| crystal | symmetry | functional | result |
|---|---|---|---|
| Sr2NiTeO6 | I4/m, tetragonal | r²SCAN+U | abs(m_spin) on Ni (SOC) 1.71 μ_B |
| NpP2S6 | P4_2/m, tetragonal | r²SCAN+rVV10 | abs(m_spin) on Np (SOC) 2.78 μ_B |
| Ta3VMoSe10 | R3m, rhombohedral | r²SCAN+rVV10 | abs(m_spin) on Ta (SOC) 0.07 μ_B; abs(m_spin) on V (SOC) 1.10 μ_B; total spin moment (SOC included) 1.43 μB per formula unit |
| Na3USe4 | Cmmm, orthorhombic | r²SCAN+rVV10 | abs(m_spin) on U (SOC) 1.20 μ_B |
| cubic perovskite BaNpO3 | - | r²SCAN+U | abs(m_spin) on Np (SOC) 2.45 μ_B |
| Cs2UI5Cl | I4mm, tetragonal | r²SCAN+U | abs(m_spin) on U (SOC) 1.80 μ_B |
| KWF6 | P-1, triclinic | r²SCAN+U | abs(m_spin) on W (SOC) 0.43 μ_B; total spin moment (SOC included) 0.96 μB per formula unit |
| KGdAuSe3 | Cmcm, orthorhombic | r²SCAN+rVV10 | abs(m_spin) on Gd (SOC) 6.96 μ_B; total spin moment (SOC included) 6.51 μB per formula unit |